Simulation summary

Tl2WO6 (space group P321) / r²SCAN+U / crystal density 9.53 g/cm3
Zr2SnO2 (space group I4/mmm) / r²SCAN+rVV10 / crystal density 6.99 g/cm3 / E_compound − E_competing phases 131 meV per atom / cohesive energy per atom 6.63 eV/atom / density of states at the Fermi level 0.43 per eV per atom
HoCoGe (space group Pnma) / r²SCAN / crystal density 9.47 g/cm3 / E_compound − E_competing phases 10 meV per atom / density of states at the Fermi level 0.84 per eV per atom
Y2VFeO2Se4 (space group C2/m) / GGA-PBEsol / crystal density 6.479 g/cm3 / average distance from each atom to its closest neighbor 2.224 Å / a-axis length 11.03 Å / length of lattice vector b 3.707 Å / c 7.942 Å / lattice parameter β (conventional cell) 92.84 deg
SrTiCu (space group I4/mmm) / r²SCAN / crystal density 3.90 g/cm3 / cohesive energy per atom 3.55 eV/atom / density of states at the Fermi level 0.53 per eV per atom
Ca2SnO4 (space group Fddd) / r²SCAN / crystal density 4.048 g/cm3 / average distance from each atom to its closest neighbor 2.061 Å / a-axis length 6.549 Å / length of lattice vector b 10.70 Å / c 12.31 Å / ⟨d⟩ from the Ca site to its 6 NNs 2.416 Å
amorphous Ta56Mg26Hf11Zr7 oxide / r²SCAN+rVV10 (remark: a learned potential made the glass) / mass per unit volume 7.115 g/cm3 / modulus of elasticity 107.281 GPa / avg. CN of cations 5.658 / bond length averaged over all bonds 2.016 Å / energy of formation -3.152 eV/atom
amorphous Te89Se6Ge5 / r²SCAN+rVV10 (remark: a learned potential made the glass) / volumetric mass density 5.61 g/cm3
TiNb4W2Zn (space group P4mm) / r²SCAN / crystal density 10.55 g/cm3 / E_compound − E_competing phases 51 meV per atom / cohesive energy per atom 6.02 eV/atom / density of states at the Fermi level 1.05 per eV per atom
Na3NbO4 (space group I-43m) / r²SCAN+rVV10 / crystal density 3.95 g/cm3 / E_compound − E_competing phases -110 meV per atom / cohesive energy per atom 5.16 eV/atom [experiment: Na3NbO4 (monoclinic, C2/m): density 3.84 g/cm³]
Bi3NiO6 (space group P1) / r²SCAN+U+rVV10 / crystal density 8.79 g/cm3 / E_compound − E_competing phases 44 meV per atom
Na2CuAsS4 (space group I-4) / r²SCAN / crystal density 2.93 g/cm3 / E_compound − E_competing phases 28 meV per atom / cohesive energy per atom 3.28 eV/atom
amorphous Al52Ti26Zr13Bi9 oxide / r²SCAN+rVV10 (remark: a learned potential made the glass) / mass per unit volume 4.433 g/cm3 / modulus of elasticity 125.691 GPa / avg. CN of cations 5.291 / bond length averaged over all bonds 1.951 Å / energy of formation -3.150 eV/atom
amorphous As49Se51 / r²SCAN+rVV10 (remark: a learned potential made the glass) / volumetric mass density 4.47 g/cm3
CdIn4P4S (space group R3m) / r²SCAN+rVV10 / crystal density 4.75 g/cm3 / E_compound − E_competing phases 8 meV per atom / cohesive energy per atom 3.35 eV/atom
BaNi2Sn2 (space group P4/nmm) / r²SCAN / crystal density 7.37 g/cm3 / E_compound − E_competing phases 86 meV per atom / cohesive energy per atom 3.90 eV/atom / density of states at the Fermi level 0.67 per eV per atom